formula & space group & method & magnetic moment [μB per formula unit] \\
\hline
NaLi5Sn2 & R3m & DFT-r2SCAN & 0.00 \\
Ag4CoScO4 & P2/m & DFT-r2SCAN & 0.00 \\
CsZr4O3N3 & P2_1/m & DFT-r2SCAN & 0.00 \\
CuV2O4 & C2/m & DFT-r2SCAN & 3.00 \\